Calculated properties

At the MACE-MPA-0 (machine-learned potential) level, BaAuSn$_{3}$ in I4mm shows a cell volume (10 atoms) of 297.6 Å³ and a volume per atom of 29.76 Å³.